First-principles data

Compound & Symmetry & Functional & Remark & Magnetic moment [μB per formula unit] \\
\hline
NiCoSnS$_4$ & Imma & r2SCAN+rVV10 & - & 1.00 \\
Co3Al2 & R-3m & r2SCAN+rVV10 & another spin order may be lower & 3.48 \\
EuCo$_2$GeSi & I4mm & r²SCAN & the magnetic order is undecided & 0.00 \\
ScFe$_6$Sn$_6$ & P6/mmm & GGA-PBEsol & other calculations of this phase find no net moment & 12.47 \\
Sc6Ni2Si & Immm & r²SCAN & - & 0.00 \\
B2 HfNi & Pm-3m & r²SCAN & - & 0.00 \\
In$_4$GeS$_4$ & Pa$\bar{3}$ & r²SCAN & - & 0.00 \\
LiFePb2O6 & I4/m & r2SCAN+rVV10 & another spin order may be lower & 1.83 \\
CsKNaP & P$\bar{6}$m2 & LAK & - & 0.00 \\
BaBS3 & P1 & r2SCAN+rVV10 & - & 0.00 \\
Er$_2$OsCd & P4/mmm & r2SCAN+rVV10 & 4f moments left out & 0.00 \\
Sc$_3$PtCuAgSn$_2$Sb & P3m1 & r²SCAN & - & 0.00 \\
CoSiF$_6$ & C2/m & r2SCAN+U & - & 0.00 \\
TaCoCr & P3m1 & SCAN & another spin order may be lower & 3.81 \\
Ca$_2$MgCo$_2$ & C2/m & r²SCAN & doubtful: it relaxed to a cell whose proportions differ from the given one's by over 8%; another spin order may be lower & 2.65 \\
orthorhombic PdSe2 & Pbca & HSE06+D3 & - & 0.00 \\
Zr3N3SeCl & R-3m & r2SCAN+rVV10 & - & 0.00 \\
Hf2Si3As & Cmcm & r²SCAN & - & 0.00 \\
NbMoB & Cmcm & r²SCAN & - & 0.00 \\
TaOI$_2$ & C2/m & optB86b-vdW & - & 0.00 \\
Li$_2$ZnNiF$_7$ & Ima2 & PBE+U & - & 0.00 \\
BeZr$_6$Cl$_{12}$ & R$\bar{3}$ & r²SCAN & - & 0.00 \\
Ag$_2$CrGaO$_4$ & C2/m & r²SCAN & - & 0.00 \\
Ce2CI2 & R-3m & r2SCAN+rVV10 & - & 1.99 \\
KPaO$_3$ & Pm$\bar{3}$m & r²SCAN & - & 0.00 \\
Rb$_4$ZnFe$_2$GeS$_8$ & P2 & r²SCAN & - & 0.00 \\
BaMoAsO6 & P-31c & GGA-PBEsol & - & 0.14 \\
YCu$_6$In$_6$ & Immm & r²SCAN & - & 0.00 \\
BaFe2HfO6 & P4/mmm & GGA-PBEsol & another spin order may be lower & 4.09 \\
GaAlSe$_3$ & Cc & r2SCAN+rVV10 & - & 0.00 \\
HfTiFe$_4$ & F$\bar{4}$3m & GAM & doubtful & 7.64 \\
Ba$_2$Ag$_3$Al & Fmmm & r²SCAN & - & 0.33 \\